r²SCAN run on LaN3Pu (P-1) finished: effective hole mass along a direction tilted 5° from the c axis = 2.0 m_e, hole effective mass m_h* at 15° to the [11−1] axis = 3.2 m_e, hole effective mass m_h* at 13° to the [1−10] axis = 4.1 m_e
r²SCAN run on K4Al3Si3O12Cl (P-43n), at 600 K finished: lattice contribution to the thermal conductivity = 1.5 W/mK, isotopically pure lattice thermal conductivity = 1.5 W/mK, κ_lat (grain size 100 nm) = 1.4 W/mK, lattice heat diffusivity = 0.73 mm²/s, isochoric heat capacity Cv = 2.11 MJ/(m³ K), heat-capacity-weighted anharmonic linewidth-to-frequency ratio in percent = 6.6